DFT results

Crystal	Space group	Theory	Unscreened plasma energy of free electrons [eV]	Least unscreened plasma energy over polarisations [eV]	Lowest plasmon [eV]	Plasmonic quality −ε1/ε2 at 633 nm	Sunlight absorbed by an opaque piece [%]	Daylight through a 10 nm film [%]
Zn8Au3Cu	No. 69	r2SCAN meta-GGA	7.55	6.66	10.45	1.3	19	27